Computed values

Compound & Symmetry & Case & Method & Remark & Result \\
\hline
IrCu & P4/nmm & - & DFT-LDA & - & elastic stiffness constant C$_{13}$ 225.5 GPa; elastic stiffness constant C$_{33}$ 292.4 GPa; elastic stiffness constant C$_{44}$ 164.5 GPa; Poisson's ratio (Voigt–Reuss–Hill average) 0.303; longitudinal acoustic velocity (polycrystalline average) 5.068 km/s; isotropic aggregate V$_S$ 2.693 km/s \\
BiCu2AlSe4 & I-42m & - & r2SCAN+SOC & The undoped crystal's own electrons and holes change the coefficient by 10 μV/K or more up to 10¹⁹ per cm³ at 300 K, up to 10²⁰ at 600 K and up to 10²⁰ at 900 K, and the second set's often at heavier doping and lower temperature too. Those values hang on the gap, and on giving electrons and holes the same relaxation time. r2SCAN usually makes a gap too narrow. HSE06 gives these bands a gap of 0.38 eV & intrinsic Seebeck coefficient at 300 K 106 μV/K; intrinsic Seebeck coefficient at 600 K 63 μV/K; intrinsic Seebeck coefficient at 900 K 24 μV/K \\
Ta$_3$S$_2$ & Aem2 & - & DFT (r2SCAN) & - & plasma energy 0.58 eV; root mean square (RMS) electron velocity on the Fermi surface 1.82 ×10⁵ m/s; bulk resistivity × electron mean free path 292 ×10⁻¹⁶ Ω m²; minimum plasma frequency 0.24 eV; max. plasma freq. 0.72 eV; electrical resistivity times electron mean free path (ρ·λ) for transport along the best axis 203 ×10⁻¹⁶ Ω m² \\
CsTbCdSe$_3$ & Cmcm & - & r2SCAN+rVV10 & without LO-TO splitting & top zone-centre optical mode 212 cm-1 \\
K2TiF6 & P-3m1 & (0001) surface, ending in K over 3 F, from the bulk band edges & DFT (r2SCAN) & - & surface ionization potential 8.48 eV \\
MnZrSe$_4$ & C2/m & - & r2SCAN+rVV10 & - & nearest-neighbour bond length d(Mn–Se) 2.52 Å; nearest-neighbour bond length d(Zr–Se) 2.67 Å \\
CaYSe$_2$F & P4/nmm & - & DFT (r2SCAN) & - & average atomic basin volume of calcium from Bader analysis 13.1 Å³; average atomic basin volume of yttrium from Bader analysis 15.5 Å³; average atomic basin volume of selenium from Bader analysis 36.0 Å³; average atomic basin volume of fluorine from Bader analysis 13.3 Å³ \\
Sr3InP3 & Pnma & electrons & r2SCAN+SOC & - & maximum power factor divided by relaxation time at 300 K with a Seebeck coefficient magnitude of at least 100 μV/K 6.1 ×10¹⁰ W/(m K² s) \\
P6/mmm YSi2(10-10) on P21/c HfO2(111) & - & - & r2SCAN+rVV10 & - & minimum interfacial distance 1.74 Å; potential step due to the interface dipole 0.71 eV \\
Cs$_2$Li$_2$CdF$_6$ & C2/m & - & DFT (r2SCAN) & - & computed smallest direct band-gap energy E$_g$,dir 5.94 eV \\
Cd$_2$SeTe & P-4m2 & ε_[100] = +1%, uniaxial & CHGNet 0.3.0+D3(BJ) (machine-learned potential) & - & E$_{strain}$ 0.115 meV atom⁻¹; uniaxial normal stress (compression negative) 0.083 GPa \\
Ru2TiGe & Fm-3m & (111) surface, ending in half a plane of Ru over Ti & DFT (r2SCAN) & - & electron work function 3.94 eV \\